First-principles data

When Ba4Sr2O5N (C2/c) (far pair) is calculated with HSE (remark: doubtful: it includes the strain energy of another functional's geometry), the E_int of the pair (< 0 for attraction) is -0.058 eV.